Computed values

## ErRu2Ge2 (I4/mmm)
DFT (r2SCAN) results
bulk modulus K: 152 GPa